First-principles data

## Pb2CdZnSe4 in Pm, under 2 GPa pressure
hybrid DFT (HSE06) results
longest distance from Zn to its first shell of neighbours: 2.489 Å
change in volume: -7.115 %